| Compound | Symmetry | Method | Hyperbolic spectral bandwidth Δ(ħω) [eV] | Average interband ε₂ between 800 and 2500 nm |
|---|---|---|---|---|
| Pd7InP2Te2 | I4/mmm | r2SCAN | 0.30 | 40 |